Br5 Cl2 Hg2 Rb3 in I4/mmm, No. 139
functional: r2SCAN+rVV10
in-plane (ab) hole effective mass: 0.44 m0

Pb2 Te3 Tl2 in C2/m, No. 12
functional: r2SCAN+rVV10
hole mass along an axis tilted 20° from [10−1]: 0.17 m0
b-axis hole mass mh,b: 0.25 m0
hole mass along an axis tilted 21° from [101]: 3.7 m0

Lu1 O6 Rb1 Se2 in P6₃mc, No. 186
functional: DFT (r2SCAN)
in-plane (ab) hole effective mass: 4.6 m0
effective mass of holes in the c direction: 2.0 m0

manganic phosphate in C2/c, No. 15
functional: r2SCAN+U
effective hole mass along a direction tilted 18° from the normal to the a–b plane: 10 m0
b-axis hole mass mh,b: 17 m0
m* of holes at 18° from the a-axis: 26 m0

Bi1 O6 Ti1 W1 in C2, No. 5
functional: r2SCAN+U
mh at 9° to the (100) plane normal: 3.1 m0
b-axis hole mass mh,b: 7.0 m0
mh* (9° from c): 7.3 m0

FrEuSb in P4/nmm
functional: r2SCAN+rVV10
in-plane (ab) hole effective mass: 26 m0

Cs2AgSb in Cmcm
functional: r2SCAN+rVV10
hole effective mass along the a axis: 1.5 m0
b-axis hole mass mh,b: 3.2 m0
effective mass of holes in the c direction: 3.7 m0

As3 Y1 Zn3 in Ama2, No. 40
functional: DFT (r2SCAN)
b-axis hole mass mh,b: 0.18 m0
effective mass of holes in the c direction: 0.49 m0
hole effective mass along the a axis: 1.0 m0